Simulation summary

formula	symmetry	theory	unit cell volume (56 atoms) [Å³]
spinel CdFe2O4	Fd-3m	DFT (PBE)	684.4